With PBEsol+DMFT, we obtain for NPtTi2V in P4/mmm, No. 123 (-1% equibiaxial strain in (110)) a Sommerfeld coefficient of 10.745 mJ/(mol K²).

Calculations on La3YSc4O12 in Pm with r2SCAN yield a vibrational entropy S_vib at T = 50 K of 26 J/(mol K), a vibrational entropy S_vib at T = 100 K of 100 J/(mol K), a vibrational entropy S_vib at T = 200 K of 270 J/(mol K), a vibrational entropy S_vib at T = 298 K of 418 J/(mol K), a vibrational entropy S_vib at T = 600 K of 726 J/(mol K) and a vibrational entropy S_vib at T = 1000 K of 972 J/(mol K).

With r2SCAN, we obtain for IrLaRh in Imma, No. 74 an energy above the ground-state hull of 0.0 meV per atom, a cohesive energy of 6.26 eV/atom, a DOS at the Fermi level of 0.41 per eV per atom, a band-structure Sommerfeld coefficient γ_band of 2.88 mJ/(mol K²), a ρ_calc of 12.74 g/cm³ and a formation energy per atom including spin-orbit coupling of -0.760 eV/atom.

With PET-OMAD-S (machine-learned potential), we obtain for Ba2O6ScSn in Fm-3m, No. 225 a softest optical mode frequency at q = 0 (negative if unstable) of 75.58 cm⁻¹, an average linear CTE at 300 K of 11.17 ppm/K, a mode-averaged Grüneisen parameter at T = 300 K of 1.791, a heat capacity at constant pressure (300 K) of 216.8 J/(mol K) and an absolute entropy at 298.15 K of 260.1 J/(mol K).